NdNiAl4 (Cmcm) / DFT (r2SCAN) / C44: 55.8 GPa / C55: 85.2 GPa / C66: 71.5 GPa
CoCl$_2$ (cobalt dichloride) (P-3m1, #164) / r2SCAN+SOC / magnetic moment: 1.0 Bohr magnetons per atom